Calculated properties

Compound & Symmetry & System & Theory & Remark & Result \\
\hline
monoclinic Ge$_{2}$Na$_{4}$Se$_{6}$Sr & C2, #5 & - & r2SCAN+rVV10 & - & minimum Ge–Se interatomic distance 2.36 angstrom; minimum Na–Se interatomic distance 2.96 angstrom; minimum Sr–Se interatomic distance 3.12 angstrom \\
cubic Co$_{7}$Cu & Fm$\bar{3}$m, #225 & - & PBEsol+SOC & - & density of states within about 0.2 eV of the Fermi energy 1.280 states/eV per atom; maximum spin magnetic moment on a single atom 1.634 μ_B; maximum absolute site-resolved orbital moment m$_{orb}$ 0.077 μ_B \\
monoclinic ordered Cs$_{0.5}$Rb$_{0.5}$SH & Pm, #6 & - & DFT-HSE06 & - & calculated smallest valence-to-conduction band separation at the same k-point 4.24 eV; calculated E$_{gap}$ with SO coupling 4.22 eV \\
La$_{40}$O$_{60}$ glass & - & Cu interstitial (Cu$_{\mathrm{i}}$) & DFT-HSE06 & this method missed its lab check; a learned potential made the glass & standard deviation of the site distribution of vertical levels for the +2 to +1 transition, referenced to the valence band top 0.33 eV; standard deviation of the site distribution of vertical levels for the 0 to +1 transition, referenced to the valence band top 0.55 eV; standard deviation of the site distribution of vertical levels for the 0 to -1 transition, referenced to the valence band top 0.31 eV; standard deviation of the site distribution of vertical levels for the -1 to 0 transition, referenced to the valence band top 0.29 eV \\
HfW2TiO8 & Cmmm & - & DFT-r2SCAN & - & average volume per atom 11.4 Å3/atom \\
orthorhombic Al$_{3}$GaMn & Imma, #74 & - & r2SCAN+DMFT at 600 K with a fixed double counting, paramagnetic, with an assumed rate for phonons & with mostly assumed scattering & electrical resistivity at 600 K from dynamical mean-field theory 131 micro-ohm cm; DMFT Seebeck coefficient at 600 K -22.4 uV/K \\
cubic InNb$_{6}$Sn & Pm$\bar{3}$, #200 & uniaxially strained by +2% along [001] & r2SCAN+rVV10 & - & average volume per atom 18.6 Å3/atom \\
monoclinic Ac$_{2}$CuOP$_{2}$ & C2/m, #12 & - & DFT-r2SCAN & - & mean atoms-in-molecules (AIM) basin volume for Ac 23.6 Å^3; mean atoms-in-molecules (AIM) basin volume for Cu 16.8 Å^3; mean atoms-in-molecules (AIM) basin volume for P 26.9 Å^3; mean atoms-in-molecules (AIM) basin volume for O 14.8 Å^3 \\
orthorhombic thallium manganese chloride & Pnma, #62 & - & r2SCAN+U shifted to the HSE06 gap & - & photon energy at which the direct absorption coefficient reaches 1 μm⁻¹ 5.39 eV; calculated absorption threshold measured from the band-gap energy 0.14 eV; photon energy at which the direct absorption coefficient reaches 10 μm⁻¹ 5.57 eV; coefficient of direct absorption for 589 nm light 0.00 per μm; photovoltaic efficiency limit of a 0.5 μm film from direct optical transitions 0.0 % \\
rhombohedral CaFNSr & R3m, #160 & N on the F site (N$_{\mathrm{F}}$) & r2SCAN with HSE06 band edges & further charges may be stable & unpaired-spin count for q = -1 1; unpaired-spin count for q = -2 0.00 \\
tetragonal GdOSe$_{2}$Te & P4/nmm, #129 & +2.4% shear, axes [100] and [001] & PET-OMat-S (machine-learned potential) & without LO-TO splitting & highest optical phonon frequency at Γ 435 cm-1 \\
Cs14Ag7Bi6AuCl42 & P-1 & - & HSEsol & - & E$_{form}$ -1.42 eV/atom \\
cubic K$_{2}$NbO$_{6}$Ru & Fm$\bar{3}$m, #225 & - & TPSS & doubtful: a missing or small moment may come from starting with too little spin, or none & density of states within about 0.2 eV of the Fermi energy 0.549 states/eV per atom \\
Sr5Pu3O12 & Amm2 & - & r2SCAN+U & - & energy above the ground-state hull 3 meV per atom; mass per unit volume 7.15 g cm⁻³ \\
Mg2TeSe & I-42d & Mn on Mg's site, in the growth that favours it most & r2SCAN+rVV10 with HSE06 band edges & further charges may be stable & ΔE$_{f}$(q = -1) with the Fermi energy at the VBM 3.90 eV \\
trigonal C$_{2}$TaTi$_{3}$ & P$\bar{3}$m1, #164 & - & MACE-MPA-0 (machine-learned potential) & - & elastic modulus C$_{44}$ 27.66 GPa; highest Gamma-point phonon wavenumber of the calculated cell 620.1 cm-1; enthalpy of mixing ΔH$_{mix}$ from the P$\bar{3}$m1 end members Ti$_{2}$C and Ta$_{2}$C -9.448 meV per atom; isotropic Poisson ratio (VRH) 0.336; longitudinal sound velocity v$_{l}$ (polycrystalline) 5.841 km/s; transverse elastic wave velocity in the polycrystal 2.906 km/s \\